Simulation summary

KCrTe₂ (space group P3̄m1, trigonal); PBE; magnetic moment: 0.00 μB/formula unit
Ba2Sr3Bi3 (space group P63/mcm); r2SCAN+rVV10; magnetic moment: 0.89 μB/formula unit
GdRh₅H₃ (space group P6̄m2, hexagonal); r²SCAN; magnetic moment: 0.00 μB/formula unit
MgIn₄ON₄ (space group Pmn2₁, orthorhombic); r2SCAN+rVV10; magnetic moment: 0.00 μB/formula unit
Mn6Co5Ga (space group P3m1); r²SCAN; magnetic moment: 18.0 μB/formula unit
CsCdBr3 (space group P63/mmc); r²SCAN; magnetic moment: 0.00 μB/formula unit
CaZrGeO5 (space group C2/c); PBE; magnetic moment: 0.00 μB/formula unit
Tl₂Au₂P₂Se₆ (space group C2/m, monoclinic); r2SCAN+rVV10; magnetic moment: 0.00 μB/formula unit
Ca₄ZnO₅ (space group C2/m, monoclinic); r²SCAN; magnetic moment: 0.00 μB/formula unit
strontium zirconate (space group R3̄, rhombohedral); r²SCAN; magnetic moment: 0.00 μB/formula unit
Zr₃Mn₈Zn (space group P3m1, trigonal); r²SCAN; magnetic moment: 0.00 μB/formula unit
Sr4Mn3O10 (space group Cmce); r2SCAN+U; magnetic moment: 0.00 μB/formula unit